Computed values

crystal & symmetry & method & remark & result \\
\hline
tungsten dichloride dioxide & Fmm2, no. 42 & PBE & - & cell volume V (Z = 4) 478.8 Å³ \\
Mo$_{2}$S$_{3}$Se & Imm2, no. 44 & PBE+D3(BJ) & - & cell volume V (24 atoms) 429.4 Å³ \\
BiCu3S3 & P212121 & revPBE & - & cell volume V 586.0 Å³; number of atoms in the cell 28 \\
LaTiFe$_{4}$Si$_{4}$ & C2/m, no. 12 & PET-OMat-S (machine-learned potential) & - & cell volume V (20 atoms) 291.5 Å³ \\
GeSi$_{3}$O$_{8}$ & P3m1, no. 156 & MACE-MPA-0+D3(BJ) (machine-learned potential) & - & cell volume V 217.3 Å³; number of formula units Z 1; volume per atom 18.11 Å³ \\
Na$_{2}$AuAs & Cmcm, no. 63 & r2SCAN & - & cell volume V 356.5 Å³; number of formula units Z 4 \\
ZnCo2O4 & Fd-3m & vdW-DF3-opt2 & - & cell volume V (Z = 8) 529.8 Å³ \\
D019 YMg$_{3}$ & - & PET-OMAD-S (machine-learned potential) & - & cell volume V (8 atoms) 194.4 Å³ \\
TaWSe$_{5}$ & C2/c, no. 15 & r2SCAN & - & cell volume V (28 atoms) 698.5 Å³ \\
(O2)Zn2F6 & P2/c & r2SCAN+rVV10 & - & cell volume V (Z = 2) 274.4 Å³; volume per atom 13.72 Å³ \\
CdSiCSe & P3m1, no. 156 & PBEsol & - & cell volume V (Z = 1) 78.24 Å³ \\
AgInTe2 & I-42d & PBEsol+D3(BJ) & - & cell volume V 508.7 Å³; number of atoms in the cell 16 \\
Au$_{2}$SiS$_{4}$ & P2/m, no. 10 & r2SCAN+rVV10 & - & cell volume V (14 atoms) 343.6 Å³; volume per atom 24.54 Å³ \\
TiGa & I4$_{1}$/amd, no. 141 & CHGNet 0.3.0 (machine-learned potential) & - & cell volume V (16 atoms) 262.0 Å³ \\
ScCuIn & P6$_{3}$/mmc, no. 194 & MACE-MPA-0 (machine-learned potential) & - & cell volume V (6 atoms) 113.8 Å³ \\
SnNi$_{5}$ & P$\bar{6}$2m, no. 189 & r2SCAN & doubtful & cell volume V (6 atoms) 71.33 Å³ \\
YPt & Cmcm, no. 63 & r2SCAN & - & cell volume V 177.2 Å³; number of atoms in the cell 8 \\
Cd$_{4}$Se$_{3}$Te & Cm, no. 8 & r2SCAN & - & cell volume V (16 atoms) 486.2 Å³; volume per atom 30.39 Å³ \\
ZrNi2Ge3 & I4/mmm & r2SCAN & - & cell volume V 366.6 Å³; number of formula units Z 4 \\
hexagonal WO3 & P6/mmm & r2SCAN & - & cell volume V 180.8 Å³; number of formula units Z 3; volume per atom 15.07 Å³ \\
alpha-zirconium & - & PBE & - & cell volume V (2 atoms) 47.42 Å³ \\
Dy$_{3}$PbC & Pm$\bar{3}$m, no. 221 & r2SCAN & - & cell volume V (Z = 1) 117.0 Å³ \\
RhCo$_{3}$Pt$_{2}$ & P$\bar{3}$m1, no. 164 & PET-OMat-S (machine-learned potential) & - & cell volume V 80.02 Å³; number of formula units Z 1 \\
TiMo$_{2}$NbO$_{8}$ & Cmm2, no. 35 & PET-OMat-S (machine-learned potential) & doubtful: it relaxed to a cell whose proportions differ from the given one's by over 8% & cell volume V (Z = 2) 286.6 Å³ \\
NbGa$_{3}$B$_{2}$ & P$\bar{3}$m1, no. 164 & r2SCAN & - & cell volume V (Z = 2) 170.8 Å³ \\
SrAuO2 & C2/m & LDA & - & cell volume V 241.4 Å³; number of atoms in the cell 16 \\
indium & Immm, no. 71 & r2SCAN & - & cell volume V (2 atoms) 52.92 Å³ \\
MgAg$_{2}$SnSe$_{4}$ & I$\bar{4}$, no. 82 & r2SCAN & - & cell volume V (Z = 2) 438.5 Å³; volume per atom 27.41 Å³ \\
Ga$_{5}$AlN$_{2}$P$_{4}$ & P3m1, no. 156 & PBEsol & - & cell volume V 205.5 Å³; number of atoms in the cell 12 \\
Se3Cl2 & P21/c & PBE+D3(BJ) & - & cell volume V (20 atoms) 515.0 Å³ \\
Ag$_{2}$SnS$_{2}$Se & Cmc2$_{1}$, no. 36 & r2SCAN & - & cell volume V (Z = 4) 613.4 Å³ \\
FeNbS$_{3}$ & P2$_{1}$/m, no. 11 & r2SCAN+rVV10 & - & cell volume V (10 atoms) 194.3 Å³; volume per atom 19.43 Å³ \\